DFT results

crystal & space group & system & theory & result \\
\hline
Eu$_{2}$(CN$_{2}$)Cl$_{2}$ & C2/m, #12 & - & DFT-r2SCAN & effective density of states in the valence band at 300 K 7.7e+20 cm^-3; valence-band separation E$_{v1}$ − E$_{v2}$ within the VBM spin channel 0.00 eV \\
BaBPO5 & P3121 & (21-30) surface, ending in O over half a plane of O, BaP (out of Ba2BP2O2), O (out of 3 O), O (out of BO2), O, half a plane of O, BaBP (out of Ba2BP2O2), BO2, O, 3 O, O, BO (out of BO2) and BaP, from the bulk band edges & DFT-HSE06 & surface ionisation energy 7.86 eV \\